Formula; Theory; Complexity factor of the electrons in HSE06; Electron mass in HSE06, in the lightest direction [mₑ]; Electron mass in HSE06, in the heaviest direction [mₑ]; Assured complexity factor of the electrons in HSE06; Assured density-of-states mass of the electrons in HSE06 [mₑ]; Least vertical distance from the electrons' band to the next, near its edge, in HSE06, up to 5 eV [eV]
tetragonal double perovskite GaSr₂SbO₆; HSE06; 1; 0.27; 0.30; 1; 0.29; 4.01